With the RPA on formation and cohesion (on r2SCAN's orbitals), we obtain for PbMnF6 (Fm-3m, No. 225) a cohesive energy by the RPA of 3.63 eV per atom.
Calculations on beta-HfMo2O8 (C2/c, No. 15) with the RPA on formation and cohesion (on r2SCAN's orbitals) yield a cohesive energy by the RPA of 5.91 eV per atom and a formation energy by the RPA of -2.40 eV per atom.